Simulation summary

crystal  space group  functional  result
ZnAgIrLa₂  P2₁/m, no. 11  r2SCAN  interband ε2 at 0.5 eV 89; interband ε2 at 0.75 eV 61; interband ε2 at 1 eV 42; interband ε2 at 1.25 eV 27; interband ε2 at 1.5 eV 20; interband ε2 at 2 eV 15
GaZn₃Mg₃  C2/m, no. 12  r2SCAN  interband ε2 at 3 eV 11; interband ε2 at 5 eV 1.9
MgZrPd6  P4/mmm  r2SCAN  interband ε2 at 3 eV 14; interband ε2 at 5 eV 7.4
NbTiGe₂As₂  P4mm, no. 99  r2SCAN  interband ε2 at 0.5 eV 30; interband ε2 at 0.75 eV 21; interband ε2 at 1 eV 17; interband ε2 at 1.25 eV 16; interband ε2 at 1.5 eV 12; interband ε2 at 2 eV 20
Bi₂ZnZr₃Hf₃  P6̄2m, no. 189  r2SCAN  interband ε2 at 3 eV 14; interband ε2 at 5 eV 9.8
CaAs₂  Cmcm, no. 63  r2SCAN  interband ε2 at 3 eV 9.3; interband ε2 at 5 eV 7.3
CuCoY₂Ge₄  Amm2, no. 38  r2SCAN  interband ε2 at 0.5 eV 64; interband ε2 at 0.75 eV 43; interband ε2 at 1 eV 28; interband ε2 at 1.25 eV 26; interband ε2 at 1.5 eV 22; interband ε2 at 2 eV 19
AlGa₃Hf₃  Cmcm, no. 63  r2SCAN  interband ε2 at 0.5 eV 53; interband ε2 at 0.75 eV 27; interband ε2 at 1 eV 20; interband ε2 at 1.25 eV 20; interband ε2 at 1.5 eV 19; interband ε2 at 2 eV 19
Zn₂AgLa  Pnma, no. 62  r2SCAN  interband ε2 at 3 eV 8.5; interband ε2 at 5 eV 5.9
rock-salt LaS  -  r2SCAN+rVV10  interband ε2 at 0.5 eV 7.4; interband ε2 at 0.75 eV 4.9; interband ε2 at 1 eV 3.0; interband ε2 at 1.25 eV 2.0; interband ε2 at 1.5 eV 1.7; interband ε2 at 2 eV 1.5
Zn₂MgBaGe₂  P3̄m1, no. 164  r2SCAN  interband ε2 at 3 eV 22; interband ε2 at 5 eV 5.9
ZnCo₃Zr₂  R3̄m, no. 166  r2SCAN  interband ε2 at 0.5 eV 73; interband ε2 at 0.75 eV 49; interband ε2 at 1 eV 41; interband ε2 at 1.25 eV 38; interband ε2 at 1.5 eV 33; interband ε2 at 2 eV 23